| compound | space group | system | method | isotropic part of the surface stress tensor (positive for tension) [N/m] |
|---|---|---|---|---|
| La2MgPd2 | P4/mbm | (100) surface, ending in half a plane of Mg over Pd | DFT-r2SCAN | 0.5 |
| HoNiO3 perovskite | Pnma | (100) surface, terminated by 2 O, with Ho beneath | DFT-r2SCAN | 1.3 |